First-principles data

DFT (r2SCAN) run on AtHNa2 in P4/nmm, no. 129 finished: effective mass of holes in the a–b plane = 2.2 m_0, c-axis hole mass m_h,c = 0.73 m_0
r²SCAN+U run on CaCrF7Sr in Pnma, no. 62 finished: distance to the convex hull = 1 meV atom⁻¹, density ρ = 3.64 g/cm³
r²SCAN+rVV10 with HSE06 band edges run on Fm-3m Ag (111) contact on F-43m ZnS (111)A (remark: this method failed a lab check: a barrier's change between two metals on one substrate) finished: n-type barrier height = 1.67 eV, p-type barrier height = 1.74 eV [lab value: Ag on ZnS: Schottky barrier for electrons = 1.65 eV (298 K, vacuum-cleaved surface, photoresponse)]
DFT (LDA) run on Cu2WZn in P4/mmm, no. 123 finished: theoretical band gap = 0.00 eV